crystal	space group	functional	remark	result
CrPtS4	P2/m	LDA	another spin order may be lower	net magnetic moment 2.38 μB per formula unit
Ba3Ga3NbSi2O14	P321	r²SCAN	-	total magnetic moment 0.00 μB per formula unit
Ti3Se4	P63/m	r2SCAN+rVV10	-	magnetic moment 0.00 μB/formula unit
RbSr(CO3)F	P-6m2, No. 187	PBE	-	total magnetic moment per formula unit 0.00 μB
V2Si2B2O8(BO3)	R32	PBE	-	net magnetic moment 5.00 μB/formula unit
Sc2BiAs	P63/mmc	r²SCAN	-	magnetic moment 0.00 μB per formula unit
LiCuMnS2	P2/m, No. 10	HSE06	-	net magnetic moment 0.00 μB per formula unit
Li2ZnO2	I41/acd	r²SCAN	-	total spin moment 0.00 μB per formula unit
CoPd3Zr2Si4	C222	PBEsol	another spin order may be lower	total spin moment 0.81 μB/formula unit
lutetium oxychloride	R-3m, No. 166	optB86b-vdW	-	magnetic moment 0.00 μB/formula unit
chromium(III) sulfate	R-3, No. 148	r2SCAN+U	-	total spin moment 0.00 μB per formula unit
Li2Ga	P6/mmm, No. 191	r²SCAN	-	magnetic moment per formula unit 0.00 μB
Ti3Cr5	Im-3m, No. 229	r²SCAN	doubtful; another spin order may be lower	magnetic moment 5.50 μB per formula unit
Be6O3(BO3)2	C2/c, No. 15	r²SCAN	-	magnetic moment 0.00 μB/formula unit
SrLa2Al2TiO9	P63/mmc, No. 194	r²SCAN	-	net moment 0.00 μB/formula unit
MnFeB2	P21/m, No. 11	r²SCAN	-	magnetic moment 4.18 μB per formula unit